DFT results

Formula & Symmetry & Functional & Remark & Magnetic moment per formula unit [μB] \\
\hline
CsKAs2O6 & P21 & r²SCAN & - & 0.00 \\
Rb3FeO4 & Fmm2 & r²SCAN+U & - & 0.00 \\
TmPt₄In & F-43m & r²SCAN & 4f moments left out & 0.00 \\
LiCoO₂ (lithium cobalt oxide) & P4/mmm & HSE & another spin order may be lower & 4.00 \\
NaGaH4 & Cmcm & r²SCAN & - & 0.00 \\
Ba₂ZrO₃F₂ & Imm2 & r²SCAN+rVV10 & - & 0.00 \\
PbSb2O6-type strontium metaantimonate & - & r²SCAN+rVV10 & - & 0.00 \\
Fe3NiN & Pm-3m & GGA-PBE & - & 7.40 \\
Ag₂Al₂Se₃S & C2 & r²SCAN+rVV10 & - & 0.00 \\
CoSi & R-3m & HSE12 & another spin order may be lower & 0.96 \\
TiNb₂C₂ & C2/c & r²SCAN & - & 0.00 \\
LaCeH2I4 & P-6m2 & r²SCAN+rVV10 & - & 1.00 \\
Lu₃Ru₂Ge₃ & Cmcm & r²SCAN & - & 0.00 \\
TlSnS2 & Fd-3m & r²SCAN & - & 0.00 \\
Ge₃As₂Te₆ & C2/m & rev-vdW-DF2 & - & 0.00 \\
CrCo₃Ni & Cm & GGA-PBEsol & doubtful; another spin order may be lower & 2.96 \\
La₃FeAl₂O₉ & P4/mmm & LDA & another spin order may be lower & 2.30 \\
Li₄CuV₅O₁₅Cl & P4 & r²SCAN+U & - & 1.00 \\
CaZn2Ga2 & I4/mmm & GGA-PBEsol & - & 0.00 \\
MgNi₄O₅(O₂)₂ & P2/c & r²SCAN+U & - & 8.00 \\
Cs2AgScBr6 & Fm-3m & HSEsol & - & 0.00 \\
SrRuTeO₆ & P-31c & N12 & another spin order may be lower & 2.00 \\
CrOsCo₄Al₂ & R-3m & HSE & another spin order may be lower & 8.02 \\
U(PO₄)Cl & Cmcm & r²SCAN+U & - & 2.00 \\